Computed values

crystal & theory & result \\
\hline
Im-3m W(110) on P42/nmc ZrO2(100) & r2SCAN+rVV10 & shortest film–substrate distance 2.18 Å; interface dipole potential step ΔV 2.28 eV \\
Fm-3m Th(100) on Fm-3m SrO(100) & r2SCAN+rVV10 & shortest film–substrate distance 2.58 Å; interface dipole potential step ΔV 3.11 eV \\
orthorhombic V2B3 (010)/cubic RuSi (100) & r2SCAN+rVV10 & shortest film–substrate distance 2.27 Å; interface dipole potential step ΔV -0.52 eV \\
α-Ga (100)/rock-salt NaI (100) & r2SCAN+rVV10 & shortest film–substrate distance 3.32 Å; interface dipole potential step ΔV 0.26 eV \\
AuCu3-type TmIn3 (110)/orthorhombic SrHfO3 (001) & r2SCAN+rVV10 & shortest film–substrate distance 2.08 Å; interface dipole potential step ΔV 0.85 eV \\
L10 NbIr (101)/tetragonal Bi2O2Te (112) & r2SCAN+rVV10 & shortest film–substrate distance 1.92 Å \\
Fm-3m TaC(100) on P31c Si3N4(10-10) & r2SCAN+rVV10 & shortest film–substrate distance 1.82 Å; interface dipole potential step ΔV -0.30 eV \\
cubic TaN (100)/orthorhombic Mg2SiO4 (100) & r2SCAN+rVV10 & shortest film–substrate distance 2.03 Å; interface dipole potential step ΔV 1.73 eV \\
fluorite-type NiSi2 (111)/wurtz-kesterite Ag2ZnSiS4 (010) & r2SCAN+rVV10 & shortest film–substrate distance 2.29 Å; interface dipole potential step ΔV 0.122 eV \\
P6/mmm TaB2(10-11) on Cmce Ba5Sb4(201) & r2SCAN+rVV10 & shortest film–substrate distance 2.22 Å; interface dipole potential step ΔV 1.73 eV \\
hexagonal AuSn (0001)/orthorhombic AlGaN2 (100) [wurtzite (11-20)] & r2SCAN+rVV10 & shortest film–substrate distance 2.15 Å; interface dipole potential step ΔV -0.0574 eV \\
hexagonal Pd2Si (11-21)/cubic SrO (100) & r2SCAN+rVV10 & shortest film–substrate distance 1.69 Å; interface dipole potential step ΔV 2.71 eV \\
bcc Nb (110)/trigonal BaMg2P2 (10-11) & r2SCAN+rVV10 & shortest film–substrate distance 2.62 Å; interface dipole potential step ΔV 2.31 eV \\
Pm-3m SmRh(110) on Pm-3m Ca3BiN(110) & r2SCAN+rVV10 & shortest film–substrate distance 2.94 Å \\
SiO2 (100) (I-42d)/tetragonal InGaAs2 (100) [zincblende (110)] & r2SCAN+rVV10 & shortest film–substrate distance 1.85 Å \\
bcc W (110)/cubic MgSe (100) & r2SCAN+rVV10 & shortest film–substrate distance 2.69 Å; interface dipole potential step ΔV 1.97 eV \\
Pnma IrSi(011) on P63mc CdSe(10-10) & r2SCAN+rVV10 & shortest film–substrate distance 2.31 Å; interface dipole potential step ΔV -0.311 eV \\
Pm-3m LuPd(100) on P-31m CaSb2O6(10-12) & r2SCAN+rVV10 & shortest film–substrate distance 2.09 Å; interface dipole potential step ΔV -0.480 eV \\
Fm-3m Ag(111) on Fddd Sc2S3(001) & r2SCAN+rVV10 & shortest film–substrate distance 2.55 Å; interface dipole potential step ΔV 0.257 eV \\
I4/mcm Mo5Si3(100) on Fm-3m PbS(100) & r2SCAN+rVV10 & shortest film–substrate distance 2.35 Å \\
cubic RhSi (100)/rhombohedral RbIO3 (11-20), fit 2 & r2SCAN+rVV10 & shortest film–substrate distance 1.62 Å; interface dipole potential step ΔV 0.377 eV \\
rhombohedral HgIn (10-14)/orthorhombic AlGaN2 (110) [wurtzite (10-10)], fit 2 & r2SCAN+rVV10 & shortest film–substrate distance 2.19 Å; interface dipole potential step ΔV -0.343 eV \\
orthorhombic VB (111)/trigonal CaMg2As2 (10-11) & r2SCAN+rVV10 & shortest film–substrate distance 2.21 Å; interface dipole potential step ΔV 1.43 eV \\
C49 ZrSi2 (010)/eulytite-type Bi4Ge3O12 (100) & r2SCAN+rVV10 & shortest film–substrate distance 2.00 Å; interface dipole potential step ΔV -0.11 eV \\